First-principles data

Compound; Space group; Method; Result; experiment
VHfLi4O6; C2, no. 5; r2SCAN+U shifted to the HSE06 gap; "n_∞ 1.97; optical dielectric constant 3.89; refractive index at a wavelength of 589 nm 2.02; long-wavelength refractive-index anisotropy 0.157; 589 nm birefringence 0.179; Abbe number 27"; -
NaScAs2O7; C2; r2SCAN shifted to the HSE06 gap; "n_∞ 1.73; optical dielectric constant 3.01; refractive index at a wavelength of 589 nm 1.76; long-wavelength refractive-index anisotropy 0.023; 589 nm birefringence 0.023; Abbe number 47"; -
Mg5SrBr12; C2/m, no. 12; r2SCAN+rVV10 shifted to the HSE06 gap; "n_∞ 1.83; optical dielectric constant 3.34; refractive index at a wavelength of 589 nm 1.86; long-wavelength refractive-index anisotropy 0.027; 589 nm birefringence 0.029; Abbe number 36"; -
(H3O)FeMo2O8·2H2O; P1; r2SCAN+U+rVV10 shifted to the HSE06 gap; "n_∞ 1.91; optical dielectric constant 3.63; refractive index at a wavelength of 589 nm 1.96; long-wavelength refractive-index anisotropy 0.101; 589 nm birefringence 0.117; Abbe number 25"; -
TcLiKBr6; P-31c, no. 163; r2SCAN+rVV10 shifted to the HSE06 gap; "n_∞ 1.99; optical dielectric constant 3.96; refractive index at a wavelength of 589 nm 2.12; long-wavelength refractive-index anisotropy 0.032; 589 nm birefringence 0.054; Abbe number 8.2"; -
Ag2MgSe2O6; C2/m, no. 12; r2SCAN shifted to the HSE06 gap; "n_∞ 2.05; optical dielectric constant 4.21; refractive index at a wavelength of 589 nm 2.11; long-wavelength refractive-index anisotropy 0.231; 589 nm birefringence 0.253; Abbe number 24"; -
NbMnMg30O32; P4/mmm, no. 123; r2SCAN+U shifted to the HSE06 gap; "n_∞ 1.74; optical dielectric constant 3.04; refractive index at a wavelength of 589 nm 1.76; long-wavelength refractive-index anisotropy 0.003; 589 nm birefringence 0.005; energy at which direct absorption first reaches 1 per micrometre 3.21 eV"; -
Mn(VO)2(PO4)2·4H2O; I4/m, no. 87; r2SCAN+U shifted to the HSE06 gap; "n_∞ 1.71; optical dielectric constant 2.93; refractive index at a wavelength of 589 nm 1.74; long-wavelength refractive-index anisotropy 0.204; 589 nm birefringence 0.226; Abbe number 37"; -
CrGdOS2; C2/m, no. 12; r2SCAN shifted to the HSE06 gap; "n_∞ 2.78; optical dielectric constant 7.75; refractive index at a wavelength of 589 nm 3.13; long-wavelength refractive-index anisotropy 0.277; 589 nm birefringence 0.425; energy at which direct absorption first reaches 1 per micrometre 2.38 eV"; -
TiGa2O5; Cmcm, no. 63; r2SCAN shifted to the HSE06 gap; "n_∞ 2.00; optical dielectric constant 4.02; refractive index at a wavelength of 589 nm 2.05; long-wavelength refractive-index anisotropy 0.044; 589 nm birefringence 0.048; Abbe number 30"; -
BaTe; P63/mmc; r2SCAN shifted to the HSE06 gap + SOC; "n_∞ 2.31; optical dielectric constant 5.35; refractive index at a wavelength of 589 nm 2.52; long-wavelength refractive-index anisotropy 0.043; 589 nm birefringence 0.034; energy at which direct absorption first reaches 1 per micrometre 2.55 eV"; "BaTe (cubic, Fm-3m): refractive index = 2.44 (at 589 nm, 298 K); BaTe (rock-salt, Fm-3m): electronic permittivity = 5.66"
NiPtTeO6; P42nm; r2SCAN+U shifted to the HSE06 gap; "n_∞ 2.37; optical dielectric constant 5.62; refractive index at a wavelength of 589 nm 2.50; long-wavelength refractive-index anisotropy 0.206; 589 nm birefringence 0.230; energy at which direct absorption first reaches 1 per micrometre 2.93 eV"; -
CoMg3O4; Cmmm, no. 65; r2SCAN+U shifted to the HSE06 gap; "n_∞ 1.79; optical dielectric constant 3.19; refractive index at a wavelength of 589 nm 1.81; long-wavelength refractive-index anisotropy 0.010; 589 nm birefringence 0.012; Abbe number 49"; -
K3HPo; Pm-3m, no. 221; r2SCAN+rVV10 shifted to the HSE06 gap; "n_∞ 2.02; optical dielectric constant 4.10; refractive index at a wavelength of 589 nm 2.16; Abbe number 9.4; energy at which direct absorption first reaches 1 per micrometre 3.38 eV; calculated absorption threshold measured from the band-gap energy 0.01 eV"; -
CsLiZrS3; Cmcm; r2SCAN shifted to the HSE06 gap; "n_∞ 2.38; optical dielectric constant 5.68; refractive index at a wavelength of 589 nm 2.64; long-wavelength refractive-index anisotropy 0.252; 589 nm birefringence 0.444; energy at which direct absorption first reaches 1 per micrometre 2.47 eV"; -
Mo3La2O12; P-42_1m, no. 113; r2SCAN shifted to the HSE06 gap; "n_∞ 1.87; optical dielectric constant 3.49; refractive index at a wavelength of 589 nm 1.91; long-wavelength refractive-index anisotropy 0.027; 589 nm birefringence 0.030; Abbe number 29"; -
Al2MnO4 spinel; -; r2SCAN+U shifted to the HSE06 gap; "n_∞ 1.77; optical dielectric constant 3.13; refractive index at a wavelength of 589 nm 1.79; Abbe number 56; energy at which direct absorption first reaches 1 per micrometre 4.67 eV; calculated absorption threshold measured from the band-gap energy 0.09 eV"; refractive index = 1.8 (spinel, at 589 nm)
GaLa5Se8; I-4, no. 82; r2SCAN+rVV10 shifted to the HSE06 gap; "n_∞ 2.93; optical dielectric constant 8.59; refractive index at a wavelength of 589 nm 3.33; long-wavelength refractive-index anisotropy 0.039; 589 nm birefringence 0.098; energy at which direct absorption first reaches 1 per micrometre 2.35 eV"; -
InLaPbCl6; P-31c, no. 163; r2SCAN shifted to the HSE06 gap + SOC; "n_∞ 1.88; optical dielectric constant 3.55; refractive index at a wavelength of 589 nm 1.95; long-wavelength refractive-index anisotropy 0.056; 589 nm birefringence 0.060; Abbe number 20"; -
Na3Al2As3; Cmcm; r2SCAN shifted to the HSE06 gap; "n_∞ 2.72; optical dielectric constant 7.40; refractive index at a wavelength of 589 nm 3.12; long-wavelength refractive-index anisotropy 0.231; 589 nm birefringence 0.368; energy at which direct absorption first reaches 1 per micrometre 2.26 eV"; -
SnGe7Te8; R3m; r2SCAN+rVV10 shifted to the HSE06 gap; "n_∞ 5.82; optical dielectric constant 33.8; refractive index at a wavelength of 589 nm 5.59; long-wavelength refractive-index anisotropy 0.471; 589 nm birefringence 0.696; energy at which direct absorption first reaches 1 per micrometre 0.81 eV"; -
VYKCl6; P-31c, no. 163; r2SCAN+U+rVV10 shifted to the HSE06 gap; "n_∞ 1.69; optical dielectric constant 2.85; refractive index at a wavelength of 589 nm 1.71; long-wavelength refractive-index anisotropy 0.025; 589 nm birefringence 0.029; Abbe number 40"; -
Cu2Y2O2TeSe; P4mm, no. 99; r2SCAN shifted to the HSE06 gap; "n_∞ 2.71; optical dielectric constant 7.34; refractive index at a wavelength of 589 nm 2.98; long-wavelength refractive-index anisotropy 0.064; 589 nm birefringence 0.158; energy at which direct absorption first reaches 1 per micrometre 2.23 eV"; -
MnHgSe2; P3m1, no. 156; r2SCAN+rVV10 shifted to the HSE06 gap; "n_∞ 5.34; optical dielectric constant 28.5; refractive index at a wavelength of 589 nm 3.12; long-wavelength refractive-index anisotropy 0.550; 589 nm birefringence 0.816; energy at which direct absorption first reaches 1 per micrometre 0.52 eV"; -
C7H7NO2; P21; r2SCAN+rVV10 shifted to the HSE06 gap; "n_∞ 1.76; optical dielectric constant 3.08; refractive index at a wavelength of 589 nm 1.79; long-wavelength refractive-index anisotropy 0.382; 589 nm birefringence 0.420; Abbe number 26"; -
BiAgSrTe3; P2_1/m, no. 11; r2SCAN+rVV10 shifted to the HSE06 gap; "n_∞ 3.40; optical dielectric constant 11.6; refractive index at a wavelength of 589 nm 4.59; long-wavelength refractive-index anisotropy 0.137; 589 nm birefringence 0.552; energy at which direct absorption first reaches 1 per micrometre 1.86 eV"; -
DyNaP2S6; P-1, no. 2; r2SCAN shifted to the HSE06 gap; "n_∞ 2.29; optical dielectric constant 5.24; refractive index at a wavelength of 589 nm 2.39; long-wavelength refractive-index anisotropy 0.205; 589 nm birefringence 0.228; Abbe number 18"; -
NbBaF6; P-1, no. 2; r2SCAN shifted to the HSE06 gap; "n_∞ 1.59; optical dielectric constant 2.51; refractive index at a wavelength of 589 nm 1.60; long-wavelength refractive-index anisotropy 0.046; 589 nm birefringence 0.048; energy at which direct absorption first reaches 1 per micrometre 3.78 eV"; -
BiSeBr; Pnma; r2SCAN+rVV10 shifted to the HSE06 gap; "n_∞ 2.92; optical dielectric constant 8.52; refractive index at a wavelength of 589 nm 3.29; long-wavelength refractive-index anisotropy 0.235; 589 nm birefringence 0.314; energy at which direct absorption first reaches 1 per micrometre 2.40 eV"; -
HoTeI; Pmmn; r2SCAN+rVV10 shifted to the HSE06 gap; "n_∞ 2.49; optical dielectric constant 6.20; refractive index at a wavelength of 589 nm 2.76; long-wavelength refractive-index anisotropy 0.233; 589 nm birefringence 0.414; energy at which direct absorption first reaches 1 per micrometre 2.80 eV"; -
AuMnRbTe2; Cmme, no. 67; r2SCAN+rVV10 shifted to the HSE06 gap; "n_∞ 2.53; optical dielectric constant 6.42; refractive index at a wavelength of 589 nm 2.80; long-wavelength refractive-index anisotropy 0.079; 589 nm birefringence 0.130; energy at which direct absorption first reaches 1 per micrometre 2.59 eV"; -
Au2SrBa4O8; I4/mmm, no. 139; r2SCAN shifted to the HSE06 gap; "n_∞ 2.11; optical dielectric constant 4.44; refractive index at a wavelength of 589 nm 2.17; long-wavelength refractive-index anisotropy 0.211; 589 nm birefringence 0.251; Abbe number 22"; -